DFT results

## Sr2MnO4 (space group I4/mmm), temp. 300 K
r²SCAN+U results
frequency below which phonons contribute 50% of κ_L: 84 cm^-1
frequency below which phonons contribute 90% of κ_L: 296 cm^-1